DFT results

| Formula | Space group | Functional | Result |
|---|---|---|---|
| orthorhombic NdFeO3 | - | AM05 | volume of the unit cell 233.0 Å³; number of atoms in the cell 20 |
| C5N4 | R3c, rhombohedral | optB88-vdW | volume of the unit cell (hexagonal axes, Z = 6) 722.9 Å³ |
| low-temperature GeS2 | Fdd2, orthorhombic | rVV10 | volume of the unit cell (72 atoms) 1865 Å³ |
| ScGaN2 | R3m, rhombohedral | PBEsol | volume of the unit cell (hexagonal axes) 306.4 Å³; number of formula units Z 6 |
| ScAlN2 | P4/mmm, tetragonal | PBEsol | volume of the unit cell (4 atoms) 39.79 Å³ |
| KSe2Br4 | P1, triclinic | r2SCAN+rVV10 | volume of the unit cell (14 atoms) 471.1 Å³ |
| In8P6S3 | Imm2, orthorhombic | r2SCAN+rVV10 | volume of the unit cell 886.0 Å³; number of atoms in the cell 34 |
| AgAl2S4 | P-42m, tetragonal | r²SCAN | volume of the unit cell (7 atoms) 154.2 Å³ |
| Pt | - | GFN1-xTB (tight binding) | volume of the unit cell 69.20 Å³; number of atoms in the cell 4; volume per atom 17.30 Å³ |
| fcc Ta | - | SevenNet-0 (machine-learned potential) | volume of the unit cell 75.15 Å³; number of atoms in the cell 4; volume per atom 18.79 Å³ |
| trigonal Se | P3221, trigonal | PBE+D4 | volume of the unit cell 73.04 Å³; number of atoms in the cell 3 |
| YGaO3 | R3c, rhombohedral | SevenNet-l3i5 (machine-learned potential) | volume of the unit cell (hexagonal axes) 353.4 Å³; number of formula units Z 6 |
| Mg2Y2O5 | P63/mmc, hexagonal | SCAN | volume of the unit cell 253.6 Å³; number of atoms in the cell 18; volume per atom 14.09 Å³ |
| MgLa2NiIn | P4/mmm, tetragonal | r²SCAN | volume of the unit cell 140.4 Å³; number of formula units Z 1; volume per atom 28.08 Å³ |
| BaMnCoSi2 | P4/nmm | r²SCAN | volume of the unit cell (10 atoms) 201.9 Å³; volume per atom 20.19 Å³ |
| Li2VNbO6 | R3 | WC | volume of the unit cell (hexagonal axes) 301.7 Å³; number of atoms in the cell 30 |
| ZnAlInSe4 | I-4, tetragonal | r²SCAN | volume of the unit cell 359.7 Å³; number of formula units Z 2 |
| orthorhombic SrPbO3 | - | r²SCAN | volume of the unit cell 295.2 Å³; number of formula units Z 4 |
| Fr2PIBr4 | I4mm, tetragonal | LDA+SOC | volume of the unit cell 596.1 Å³; number of formula units Z 2 |
| Dion–Jacobson layered perovskite KCa2Nb3O10 | P21/m, monoclinic | HSE06 | volume of the unit cell 885.8 Å³; number of atoms in the cell 64 |
| Sb2WO6 | Aea2 | LDA | volume of the unit cell (Z = 4) 470.5 Å³ |
| Nb2Ru5 | R-3m, rhombohedral | PBEsol | volume of the unit cell (hexagonal axes) 305.5 Å³; number of formula units Z 3 |
| Ni4AuGa3 | Cmmm, orthorhombic | r²SCAN | volume of the unit cell 199.7 Å³; number of atoms in the cell 16; volume per atom 12.48 Å³ |
| Ca4Cu3AuGa2 | Cm, monoclinic | BEEF-vdW | volume of the unit cell (Z = 2) 446.5 Å³ |
| Ba3AlN3 | C2/m, monoclinic | r²SCAN | volume of the unit cell (Z = 4) 544.3 Å³; volume per atom 19.44 Å³ |
| vacancy-ordered double perovskite Rb2PdBr6 | - | MACE-MPA-0+D3(BJ) (machine-learned potential) | volume of the unit cell 1117 Å³; number of atoms in the cell 36; volume per atom 31.04 Å³ |
| LaFeBi | Pnma, orthorhombic | PBE | volume of the unit cell (12 atoms) 299.5 Å³ |
| CsHf2P2 | I4/mmm, tetragonal | PET-OMat-S (machine-learned potential) | volume of the unit cell (10 atoms) 306.5 Å³ |
| Y4Pd2ZnGa | R-3m | r2SCAN+rVV10 | volume of the unit cell (hexagonal axes) 524.3 Å³; number of atoms in the cell 24; volume per atom 21.85 Å³ |
| GeOF2 | Pnma, orthorhombic | r2SCAN+rVV10 | volume of the unit cell (16 atoms) 178.4 Å³; volume per atom 11.15 Å³ |
| Mg5Se4Te | Imm2, orthorhombic | PET-OMAD-S (machine-learned potential) | volume of the unit cell (20 atoms) 548.8 Å³ |
| NaSrP | P-62m, hexagonal | PBE | volume of the unit cell 230.9 Å³; number of atoms in the cell 9; volume per atom 25.65 Å³ |